Calculations on scheelite-type AgReO4(112) surface with r2SCAN+rVV10 yield a surface ionization energy of 7.27 eV.
Calculations on tetragonal NbO2(100) surface (space group #88) (terminated by O over O and Nb, from the bulk band edges) with HSE06 yield a surface ionization energy of 5.63 eV.
Calculations on a sheet of monoclinic ZrMo2Se4Te2 (space group #8) (1L nanosheet) with HSEsol (remark: doubtful) yield a surface ionization energy of 5.31 eV.
Calculations on the (010) surface of LiAuS2 (space group C2/m) (12.4 Å film) with SCAN yield a surface ionization energy of 4.96 eV.
With HSE06, we obtain for perovskite Mn2CrSbO6(101) surface (terminated by O over O and O, from the bulk band edges) a surface ionization energy of 6.70 eV.
Calculations on scheelite SrWO4(101) surface (space group #88) (thickness t = 14.8 Å) with HISS yield a surface ionization energy of 7.63 eV.
Calculations on triclinic C7H12Li2O11S(1-10) surface (space group #2) (terminated by Li over O and H, from the bulk band edges) with HSE06 yield a surface ionization energy of 5.88 eV.
Calculations on orthorhombic LaGaOS2(011) surface (space group #57) (terminated by GaS over La, from the bulk band edges) with r2SCAN yield a surface ionization energy of 5.38 eV.
With r2SCAN, we obtain for monoclinic GaAlO3(100) surface (terminated by O over AlO, from the bulk band edges) a surface ionization energy of 7.06 eV.
With HSE06, we obtain for orthorhombic FeAsO4(100) surface (space group #31) (thickness t = 8.7 Å) (remark: not the ground state) a surface ionization energy of 8.85 eV.
With HSE06, we obtain for cubic ZrAuIn(311) surface (space group #216) (terminated by Au over Zr, from the bulk band edges) a surface ionization energy of 3.99 eV.
With r2SCAN, we obtain for double perovskite Ba2ScNbO6(110) surface (terminated by half a plane of O over half a plane of O and Ba2ScNbO2, from the bulk band edges) a surface ionization energy of 6.40 eV.